First-principles data

According to r2SCAN+U, RbPbBiF6 (Cm) has a magnetic moment per formula unit of 0.00 μB.
At the rev-vdW-DF2 level, ZrNbSe4 (P2/m) shows a magnetic moment per formula unit of 0.00 μB.
According to DFT-PBE, beryllium tetraboride (Cmc2$_{1}$) has a magnetic moment per formula unit of 0.00 μB.
According to r2SCAN+rVV10, Cs$_{2}$CuScBr$_{6}$ (Fm$\bar{3}$m) has a magnetic moment per formula unit of 0.00 μB.
According to HSEsol, Rb$_{2}$GeSe$_{3}$ (C2/m) has a magnetic moment per formula unit of 0.00 μB.
According to r2SCAN+U+rVV10, iron(II,III) oxide (Imma) has a magnetic moment per formula unit of 4.00 μB.
According to r2SCAN+D4, LiAlGe2Se4 (P21/c) has a magnetic moment per formula unit of 0.00 μB.
At the DFT (r2SCAN) level, PbCu$_{3}$S$_{4}$ (P3m1) shows a magnetic moment per formula unit of 0.00 μB.
According to DFT (r2SCAN), CsSiH$_{3}$ (R3m) has a magnetic moment per formula unit of 0.00 μB.
At the DFT (r2SCAN) level, La$_{2}$IrSi (Amm2) shows a magnetic moment per formula unit of 0.00 μB.
According to DFT (r2SCAN), Bi$_{4}$Ir$_{6}$O$_{19}$ (I23) (remark: the magnetic order is undecided) has a magnetic moment per formula unit of 1.67 μB.
According to DFT (r2SCAN), Ti$_{5}$Os$_{2}$O$_{2}$ (P4/mmm) has a magnetic moment per formula unit of 0.00 μB.